{"compound": "Ba2OTe", "space_group": "#129", "method": "full matrix elements in PBEsol, on HSE06's bands", "electron mobility μe (full matrix elements) [cm² V⁻¹ s⁻¹]": 45, "μh from full matrix elements [cm² V⁻¹ s⁻¹]": 13}